Computed values

cubic calcium cobalt phosphide Ca3Co4P4 (I-43m); r2SCAN; colour parameter L* 75; CIE a* 1; b* value 0.00; CIELAB chroma C* 1
PtAl (C2/m); r2SCAN; colour parameter L* 76; CIE a* -3; b* value 2; CIELAB chroma C* 3
monoclinic scandium copper silicide Sc3CuSi3 (C2/m); r2SCAN; colour parameter L* 75; CIE a* -1; b* value 0.00; CIELAB chroma C* 1
rhombohedral lithium tin iodide LiSn3I8 (R-3m); r2SCAN+rVV10; colour parameter L* 55; CIE a* -3; b* value -5; CIELAB chroma C* 6